Computed values

At the r²SCAN level, Mo in Im-3m shows a volume of the conventional unit cell (2 atoms) of 31.28 Å³.

At the r2SCAN+rVV10 level, Ti2Nb3Co5 in P4/mmm shows a volume of the conventional unit cell (Z = 1) of 132.8 Å³ and a volume per atom of 13.29 Å³.